Calculated properties

| crystal | symmetry | case | theory | remark | result | experiment |
|---|---|---|---|---|---|---|
| A15 Cr3Ge | - | (1 1 0) face, terminated by half a plane of Cr, with Cr and Cr beneath and, on the other side, terminated by half a plane of Cr, with Ge beneath | r²SCAN | - | average surface energy 1.77 J/m²; average isotropic surface stress (positive = tensile) -1.4 N/m | - |
| Ag2InGaO4 | P-3m1 | magnesium at the indium position | r2SCAN with HSE06 band edges | - | number of unpaired electrons per defect of charge 0 1; number of unpaired electrons per defect of charge -1 0.00 | - |
| R-Nb2O5 | - | conduction electrons | HSE06 with spin–orbit coupling | - | max. power factor/τ (T = 300 K) 4.3 ×10¹⁰ W/(m K² s); max. power factor/τ (T = 600 K) 15 ×10¹⁰ W/(m K² s); max. power factor/τ (T = 900 K) 28 ×10¹⁰ W/(m K² s) | - |
| Sr2AcPaSb4 | P2/m | - | r2SCAN+rVV10 shifted to the HSE06 gap | - | refractive index at 589 nm for light polarized almost perpendicular to the bc plane 2.95; refractive index for 589 nm light polarised parallel to the b-axis 3.21; RI at 589 nm (5° from the c axis) 3.23 | - |
| Ir (001)/Nb2O5 (111) (B-type pentoxide type) interface | - | - | r2SCAN+rVV10 | - | interlayer distance at the interface 1.82 Å | - |
| CuAgSn | Immm | - | r²SCAN | - | mean atoms-in-molecules (AIM) charge on Cu -0.04 e; mean atoms-in-molecules (AIM) charge on Ag -0.18 e; mean atoms-in-molecules (AIM) charge on Sn 0.22 e | - |
| HfTiO4 | P1 | - | r²SCAN | - | electronic dielectric constant 5.36; lattice contribution to the static dielectric constant 30.1; refractive index 2.32; optical anisotropy Δn 0.146; electronic zero-frequency reflectivity R(0) 0.157; electronic polarizability 9.50 Å³ per formula unit | HfTiO4 (orthorhombic, Pbcn): refractive index = 2.2 (film, at 550 nm, annealed, XPS Hf:Ti 0.38:0.62) |
| Mg5OSe4 | Immm | - | GGA-PBEsol | - | enthalpy of formation -1.39 eV/atom | - |
| Pt2Si (112) (I4/mmm)/CaZrO3 (100) (Pnma) junction | - | - | r2SCAN+rVV10 | this method failed a lab check: work of separation | ideal work of separation (W_sep) 1.47 J/m² | - |
| Mg2Co3Ga | R-3m | - | HSE | doubtful | min. optical phonon freq. at Γ (imag. as negative) 99.90 cm⁻¹ | - |
| InAl7N8 | Cm | - | r²SCAN | - | C44 117 GPa; C55 108 GPa; C66 107 GPa; C15 1.1 GPa; C25 2.6 GPa; C35 1.1 GPa | - |
| CuHgTeBr | Pmma | (010) surface | r²SCAN | - | E_surf 0.21 J/m² | - |
| Au4In3Sn3 | P3m1 | - | r²SCAN | - | reflectivity (450 nm) 74 %; reflectivity (550 nm) 77 %; reflectivity (633 nm) 78 %; reflectivity (650 nm) 78 % | - |
| rock-salt AgBr | - | - | DSH | - | calculated direct band gap 4.403 eV | AgBr (phase not stated): smallest direct gap = 4.44 eV (4.2 K, exciton peak plus binding energy, optical absorption) |
| Sc2FeGa3 | P63/mmc | - | r²SCAN | - | Ga 4p orbital occupancy per atom 2.5; band center ε_4p − EF of occupied Ga states -3.43 eV | - |
| YB12 (110) (Fm-3m)/Gd2Sn2O7 (110) (Fd-3m) junction | - | - | r2SCAN+rVV10 | this method failed a lab check: work of separation | ideal work of separation (W_sep) 1.88 J/m² | - |